We ran r2SCAN+SOC on MnRuIrSn in F-43m and found that its Ru orbital magnetic moment (spin quantization axis along [1 −1 1]) is -0.020 μB and its Ru orbital magnetic moment (spin quantization axis along [110]) is -0.006 μB.